DFT results

We ran DFT-r2SCAN on Pd2 Y1 Zn9 (space group I4₁/amd) and found that its compression modulus is 110 GPa. We ran DFT-HSE06 on fluorine at the selenium position in Mg1 Se2 Zn1 (space group Cm) (2a site at (0.68, 0, 0.55)) and found that its (+/-) charge transition level above the VBM is 2.48 eV and its (+/-) charge transition level below the CBM is 0.51 eV. We ran DFT-HSE06 on ramsdellite titanium dioxide ([010] axis strained by +3%, remaining dimensions unchanged) and found that its m_e* is 2.46 m_0. Measurements on unstrained TiO2 (anatase, I41/amd) find an electron mass of 1 m_e (single crystal). We ran DFT-r2SCAN on Ac3 N8 P2 Pa1 (space group P3̄m1) and found that its formation energy relative to the convex hull is 0.0 meV/atom, its E_coh is 5.91 eV atom⁻¹, its calculated density is 8.61 g/cm3 and its DFT+SOC formation energy is -1.483 eV atom⁻¹. When Cr3 Cu2 Se8 Ti1 (space group R3̄m) is calculated with DFT-r2SCAN, the cell volume per atom is 20.2 Å³ per atom. When Ga5 Pd3 Sr2 (space group Ibam) is calculated with DFT-r2SCAN, the width of the hyperbolic frequency range is 0.00 eV and the absorptive part ε_2 of the interband dielectric function averaged from 800 to 2500 nm is 47. When Pd1 Ru4 Ti5 (space group P4/mmm) is calculated with DFT-r2SCAN, the mean Bader charge on titanium atoms is 1.44 e, the mean Bader charge on ruthenium atoms is -1.46 e and the mean Bader charge on palladium atoms is -1.33 e. We ran DFT-r2SCAN on LiZnPO₄·H₂O (space group Pna2₁) (remark: signs depend on the cell's orientation) and found that its piezoelectric constant e15 is -0.08 C/m2, its piezoelectric constant e24 is -0.11 C/m2, its piezoelectric constant e31 is -0.09 C/m2, its piezoelectric constant e32 is 0.04 C/m2 and its piezoelectric constant e33 is 0.40 C/m2.